First-principles data

zinc oxide in P63mc, no. 186, temperature: 300 / Boltzmann equation in PET-MAD, on a structure that the potential relaxed and DFT didn't / mean lattice thermal conductivity at 300 K by the Boltzmann equation in a learned potential 41.36 W/(m K) / lattice thermal conductivity in its best direction at 300 K by the Boltzmann equation in a learned potential 42.81 W/(m K) / lattice thermal conductivity in its worst direction at 300 K by the Boltzmann equation in a learned potential 38.45 W/(m K) / ratio of the best direction's lattice thermal conductivity to the worst's at 300 K by the Boltzmann equation in a learned potential 1.11 / mean lattice thermal conductivity with one isotope of each element at 300 K by the Boltzmann equation in a learned potential 46.46 W/(m K) / mean width of the phonons, as a share of their frequency, at 300 K by the Boltzmann equation in a learned potential 0.67 %; vs measured: ZnO (wurtzite, P63mc): thermal conductivity = 60 W/(m K) (300 K)
Co2Se4V in Cm, no. 8 / HSE06 / calculated band gap 0.0 eV
NixMg1−xTiO3 (x = 0.75) in R-3, no. 148, disordered solid solution / r2SCAN+U / mean nearest neighbour distances (Ni–O) 2.08 Å / mean nearest neighbour distances (Mg–O) 2.09 Å
Bi(0001)/BiOF(001) / r2SCAN+rVV10 / shortest distance across 3.29 Å / interface dipole -0.214 eV
Cu7Ga2Zn2 in Imm2, no. 44 / r2SCAN / interband ε2 (0.5 eV) 101 / interband ε2 (0.75 eV) 53 / interband ε2 (1 eV) 38 / interband ε2 (1.25 eV) 25 / interband ε2 (1.5 eV) 20 / interband ε2 (2 eV) 7.5
Dy2Mo2O7 in Fd-3m / PBEsol+DMFT at 600 K (remark: 4f levels left out) / magnetic ions' share of the states at the poorer edge of the gap by DMFT, taken as 0 if there is no gap or a wide band sets it 0.00 %
MgPd14V in P4/mmm, no. 123 / r2SCAN / magnetisation 0.023 T / spin polarisation at Fermi level 33 %
Ca3GeIn2 in Cmmm, no. 65 / PBEsol / lowest optical phonon at the zone centre (negative if imaginary) 48.96 cm⁻¹
CaO6SnTe in P-31c, no. 163 / r2SCAN / energy of formation -1.9 eV/atom
NiCrO4 in Cmcm / r2SCAN+U / bulk over shear modulus 1.58 / longitudinal sound speed 6.12 km/s / transverse sound speed 3.58 km/s / mean sound speed 3.97 km/s / Debye temperature 523 K / minimum lattice thermal conductivity 1.4 W/(m K)
TmTl(110)/HfS2(0001) / r2SCAN+rVV10 (remark: this method failed a lab check: work of separation) / work of separation 1.20 J/m²
Fe3MnPtNi7 in Pmmm / SevenNet-0 (machine-learned potential) / bulk modulus 155 GPa
zinc-blende BN(111)B/PbCl2(001) heterojunction / r2SCAN+rVV10 with HSE06 band edges / valence offset (film less substrate) 1.47 eV
Al3Ca3NiSn2 in P-62m, no. 189 / r2SCAN / absorption of a small sphere in water (400 to 700 nm) 17 μm²/μm³ / absorption of a small sphere in water (700 to 1350 nm) 4.8 μm²/μm³
titanium trisulfide in Cmcm, no. 63, +1.5% biaxial strain in the (010) plane, other dimensions held / GFN1-xTB (tight binding) (remark: doubtful: it relaxed to a cell whose proportions differ from the given one's by over 8%) / lowest optical phonon at the zone centre (negative if imaginary) 97.76 cm⁻¹
NiAl(110) on top of O-terminated PtCoO2(0001) / r2SCAN+rVV10 (remark: this method failed its lab check) / work of separation 3.31 J/m² / work of adhesion (at most twice the metal's surface energy) 3.31 J/m² / contact angle 49 degrees